## Lu2Si2O7 (C2/m), holmium-on-lutetium substitution (HoLu), growth conditions most conducive to defect formation
r²SCAN with HSE06 band edges results
charge-state 0 formation energy (EF at the VB maximum): 0.03 eV

## C6H4CsNO3 (P21/c), N vacancy, in equilibrium with the phases into which the crystal would decompose
r²SCAN+rVV10 with HSE06 band edges results
charge-state +1 formation energy (EF at the VB maximum): 0.91 eV
charge-state 0 formation energy (EF at the VB maximum): 2.07 eV
charge-state -1 formation energy (EF at the VB maximum): 4.84 eV

## BaAlNbO5 (C2/c), oxygen-site vacancy (VO), 8f position, fractional coordinates 0.2, 0.43, 0.9, synthesis conditions most favouring the defect
r²SCAN with HSE06 band edges results
remark: further charges may be stable
charge-state +2 formation energy (EF at the VB maximum): -6.41 eV
charge-state +1 formation energy (EF at the VB maximum): -2.71 eV

## BaCuScS3 (Cmcm), scandium-site vacancy (VSc), growth conditions most conducive to defect formation
r²SCAN with HSE06 band edges results
charge-state +1 formation energy (EF at the VB maximum): 2.30 eV
charge-state 0 formation energy (EF at the VB maximum): 2.47 eV
charge-state -3 formation energy (EF at the VB maximum): 3.77 eV

## CaBi2O4 (C2/m), lead-on-bismuth substitution (PbBi), growth conditions most conducive to defect formation
r²SCAN with HSE06 band edges results
charge-state 0 formation energy (EF at the VB maximum): 0.97 eV
charge-state -1 formation energy (EF at the VB maximum): 2.15 eV

## Zn2Sn2AsP3 (C2), aluminum-on-zinc substitution (AlZn), growth conditions most conducive to defect formation
r²SCAN with HSE06 band edges results
charge-state +1 formation energy (EF at the VB maximum): -0.44 eV
charge-state 0 formation energy (EF at the VB maximum): 0.95 eV
charge-state -1 formation energy (EF at the VB maximum): 3.11 eV

## TiSn7O16 (Immm), manganese-on-tin substitution (MnSn), Wyckoff position 2c at (0.5, 0.5, 0), growth conditions giving the defect its lowest formation energy
r²SCAN with HSE06 band edges results
charge-state 0 formation energy (EF at the VB maximum): 0.39 eV
charge-state -1 formation energy (EF at the VB maximum): 3.43 eV

## ordered Hg0.5Cd0.5O (C2/m), interstitial hydrogen atom (H_i), in equilibrium with the host's decomposition products
r²SCAN with HSE06 band edges results
remark: The perfect crystal gains by a distortion that a defect or a carrier set off in another calculation, so it is probably unstable at 0 K, and these numbers are for the undistorted form
charge-state +1 formation energy (EF at the VB maximum): -0.53 eV
charge-state 0 formation energy (EF at the VB maximum): 1.34 eV

## Ag2Zn3F8 (C2/m), Zn on Ag's site, in the growth that favours it most
r²SCAN with HSE06 band edges results
charge-state -1 formation energy (EF at the VB maximum): 6.28 eV

## AgCoO2 (P63/mmc), nickel-on-cobalt substitution (NiCo), growth conditions most conducive to defect formation
r²SCAN with HSE06 band edges results
charge-state +1 formation energy (EF at the VB maximum): -1.02 eV
charge-state 0 formation energy (EF at the VB maximum): 0.25 eV
charge-state -1 formation energy (EF at the VB maximum): 2.02 eV

## Ba2CaWO6 (I4/m), Ca vacancy, in the growth that favours it most
r²SCAN with HSE06 band edges results
charge-state +1 formation energy (EF at the VB maximum): 1.39 eV
charge-state -2 formation energy (EF at the VB maximum): 5.42 eV

## MgGa2GeN4 (I-42m), interstitial H, in the growth that favours it most
r²SCAN with HSE06 band edges results
charge-state +1 formation energy (EF at the VB maximum): -0.40 eV
charge-state -1 formation energy (EF at the VB maximum): 5.52 eV

## KCu2NbSe4 (Ama2), Cu on Nb's site, in the growth that favours it most
r²SCAN+rVV10 with HSE06 band edges results
charge-state -2 formation energy (EF at the VB maximum): 3.63 eV
charge-state -3 formation energy (EF at the VB maximum): 5.67 eV
charge-state -4 formation energy (EF at the VB maximum): 8.13 eV

## T2-MgAl2C2, aluminum on the magnesium site (AlMg), growth conditions most conducive to defect formation
r²SCAN with HSE06 band edges results
charge-state +1 formation energy (EF at the VB maximum): 0.13 eV
charge-state 0 formation energy (EF at the VB maximum): 2.61 eV

## ScSe2 (C2/m), sulfur-on-selenium substitution (SSe), 4i, frac. coords. 0.19 0 0.72, growth conditions minimizing the defect's E_form
r²SCAN with HSE06 band edges results
charge-state 0 formation energy (EF at the VB maximum): 0.08 eV
charge-state -2 formation energy (EF at the VB maximum): 2.06 eV

## CaMgSi2O6 (C2/c), phosphorus-on-silicon substitution (PSi), growth conditions most conducive to defect formation
r²SCAN with HSE06 band edges results
charge-state +1 formation energy (EF at the VB maximum): -2.97 eV
charge-state 0 formation energy (EF at the VB maximum): 2.25 eV
charge-state -1 formation energy (EF at the VB maximum): 5.71 eV